First-principles data

Ba3Ga4Ge2H4 [P3m1] by r²SCAN -> volume of the unit cell 259.1 Å³, number of atoms in the cell 13, volume per atom 19.93 Å³
SnS₂ [Fd-3m] by r²SCAN -> cell volume (Z = 16) 1131 Å³